- Sr2TiGeO6 (P4/mmm): DFT (LDA) unit-cell volume 221.4 Å³, number of formula units Z 2
- Si5TiW3 (Cm): DFT-r2SCAN conventional cell volume 255.9 Å³, number of formula units Z 2, volume per atom 14.21 Å³
- Hf3Se (Cmcm): DFT-PBEsol volume of the conventional unit cell (16 atoms) 311.3 Å³
- Al2F4Se (P2/m): r²SCAN+rVV10 volume of the unit cell 833.8 Å³, number of formula units Z 8
- hexagonal yttrium oxide (P-3m1): DFT-PBEsol unit-cell volume (Z = 1) 66.26 Å³
- Ir2NiW (I4/mmm): DFT-PBEsol cell volume V 108.5 Å³, number of atoms in the cell 8
- C3Pb2Si3Sn2 (R3m): rev-vdW-DF2 volume of the conventional unit cell (hexagonal axes) 563.5 Å³, number of atoms in the cell 30, volume per atom 18.78 Å³
- Cd7PbTe8 (F-43m): r²SCAN+rVV10 unit cell volume (Z = 4) 2314 Å³, volume per atom 36.15 Å³
- GeSi3TaTi3 (Pmm2): DFT-PBEsol unit cell volume 119.1 Å³, number of formula units Z 1
- NaSe3Y2 (Immm): DFT-r2SCAN volume of the conventional unit cell 292.8 Å³, number of formula units Z 2
- La2W3O12 (P-1): r²SCAN0 volume of the unit cell (34 atoms) 628.7 Å³
- ScZnBi (I4/mmm): r²SCAN-L cell volume V (12 atoms) 280.3 Å³
- Cl6RbSn2Tl (R3): DFT (LDA) (remark: doubtful: it relaxed to a cell whose proportions differ from the given one's by over 8%) unit cell volume (hexagonal axes, Z = 3) 844.1 Å³, volume per atom 28.14 Å³
- B-tantalum pentoxide (C2/c): DFT-HSE06 conventional cell volume 336.5 Å³, number of atoms in the cell 28
- CuPbY (P63mc): DFT-PBE conventional cell volume (Z = 2) 137.1 Å³
- Sc2ZrN2 (P-3m1): r²SCAN+rVV10 cell volume V 71.45 Å³, number of atoms in the cell 5
- La2MgY (I-4m2): DFT-PBEsol unit cell volume (8 atoms) 244.1 Å³, volume per atom 30.52 Å³
- Sb2SrZn2 (P-3m1): DFT-r2SCAN unit-cell volume 136.3 Å³, number of atoms in the cell 5
- CaHfBr6 (R-3): PBE0 conventional cell volume (hexagonal axes) 788.6 Å³, number of atoms in the cell 24
- AsPSnZn (I212121): MACE-MPA-0 (machine-learned potential) unit cell volume (Z = 4) 394.9 Å³
- vanadium pentoxide (C2/c): r²SCAN+rVV10 cell volume 1468 Å³, number of atoms in the cell 112
- AgLuS2 (I41md): DFT-r2SCAN volume of the conventional unit cell (Z = 4) 336.6 Å³
- Ga3Ni2 (P-3m1): PET-OMAD-S (machine-learned potential) volume of the unit cell (Z = 1) 67.63 Å³
- palladium dioxide (Pnnm): DFT-r2SCAN unit cell volume (6 atoms) 62.70 Å³, volume per atom 10.45 Å³